First-principles data

- GaAlB2N4 (space group Cm): r²SCAN mean electron effective mass 0.44 m_e
- CoPdSb4 (space group No. 14): rVV10 density of states within about 0.4 eV of the Fermi level 0.545 states/eV per atom
- HgRbSe (space group No. 25): r²SCAN+rVV10 formation energy -0.71 eV/atom
- GeTe6Y2Zr (space group No. 166): r²SCAN+rVV10 net magnetic moment 0.00 μB/atom